compound  symmetry  case  theory  result
Ag₃PSe₄  Pmn2₁, no. 31  Ag-site vacancy (V_Ag), 4b position, fractional coordinates 0.2, 0.28, 0.38  HSE  (0/−) CTL above the VBM 0.11 eV; (0/−) CTL below the CBM 1.29 eV
Ta₄Rh₅Zn  P4/mmm, no. 123  -  r²SCAN  real permittivity ε′ at 633 nm 2.7; ε2 at 633 nm 27